First-principles data

[DFT-r2SCAN] BaRuOF4 [Pbcm]: constant-volume heat capacity at 50 K = 35.7 J/(mol K), constant-volume heat capacity at 100 K = 77.0 J/(mol K), constant-volume heat capacity at 200 K = 124.6 J/(mol K), constant-volume heat capacity at 298 K = 146.3 J/(mol K), constant-volume heat capacity at 600 K = 165.9 J/(mol K), constant-volume heat capacity at 1000 K = 171.5 J/(mol K)
[r2SCAN+U] GaAl2VO6 [R3]: constant-volume heat capacity at 50 K = 8 J/(mol K), constant-volume heat capacity at 100 K = 43 J/(mol K), constant-volume heat capacity at 200 K = 123 J/(mol K), constant-volume heat capacity at 298 K = 173 J/(mol K), constant-volume heat capacity at 600 K = 225 J/(mol K), constant-volume heat capacity at 1000 K = 240 J/(mol K)
[r2SCAN+rVV10] Cs2BeCrS4 [Fddd]: constant-volume heat capacity at 50 K = 71.2 J/(mol K), constant-volume heat capacity at 100 K = 114.4 J/(mol K), constant-volume heat capacity at 200 K = 157.6 J/(mol K), constant-volume heat capacity at 298 K = 176.0 J/(mol K), constant-volume heat capacity at 600 K = 192.8 J/(mol K), constant-volume heat capacity at 1000 K = 196.8 J/(mol K)
[DFT-r2SCAN] ScAlIrO6 [P-31c]: constant-volume heat capacity at 50 K = 14.4 J/(mol K), constant-volume heat capacity at 100 K = 48.6 J/(mol K), constant-volume heat capacity at 200 K = 117.9 J/(mol K), constant-volume heat capacity at 298 K = 160.2 J/(mol K), constant-volume heat capacity at 600 K = 204.3 J/(mol K), constant-volume heat capacity at 1000 K = 216.9 J/(mol K)